Simulation summary

With DFT-r2SCAN, we obtain for melt-quenched amorphous La₂O₃-SiO₂-Al₂O₃-Sc₂O₃ (38.1 mol% La₂O₃, 6.7 mol% Al₂O₃ and 4.5 mol% Sc₂O₃, balance SiO₂) (remark: a learned potential made the glass) an E_form of -3.425 eV per atom.

Calculations on melt-quenched amorphous Si₀.₈₇Al₀.₁₃OxNy (N/(N+O) = 0.19) with DFT-r2SCAN (remark: a learned potential made the glass) yield an E_form of -2.490 eV per atom.

With DFT-r2SCAN, we obtain for melt-quenched amorphous SiO₂-SrO-Al₂O₃ (44 mol% SrO and 4.7 mol% Al₂O₃, balance SiO₂) (remark: a learned potential made the glass) an E_form of -3.140 eV per atom.

Calculations on melt-quenched amorphous Si₀.₄₇Sr₀.₄₁Ta₀.₁₂OxNy (N/(N+O) = 0.18) with DFT-r2SCAN (remark: a learned potential made the glass) yield an E_form of -2.772 eV per atom.

Calculations on melt-quenched amorphous Al₀.₄₈Si₀.₄₇Sr₀.₀₅OxNy (N/(N+O) = 0.23) with DFT-r2SCAN (remark: a learned potential made the glass) yield an E_form of -2.560 eV per atom.